Task: estimate the r2SCAN+rVV10 result for Ba2AgSb (Amm2).
Answer: formation energy -0.81 eV per atom

Task: estimate the DFT (PBEsol) result for HfTiSi2O8 (I-4m2).
Answer: formation energy -3.10 eV per atom

Task: estimate the r2SCAN+rVV10 result for Fe2(S2)(SO4)2·22H2O (P-1).
Answer: formation energy -1.09 eV per atom

Q: What does r2SCAN meta-GGA give for LaPd2PtSi (P4mm)?
A: The formation energy is -1.03 eV per atom.

Q: What does mBEEF give for Ag5Si (P-62m)?
A: The formation energy is 0.15 eV per atom.

Q: What does PET-MAD-S 1.6 (machine-learned potential) give for Pd3Cu (I4/mmm)?
A: The formation energy is -0.07 eV per atom.

Task: estimate the r2SCAN meta-GGA result for LaTi2Al20 (Fd-3m).
Answer: formation energy -0.25 eV per atom

Task: estimate the r2SCAN+rVV10 result for NaY2TiO5Cl (P4/nmm).
Answer: formation energy -3.36 eV per atom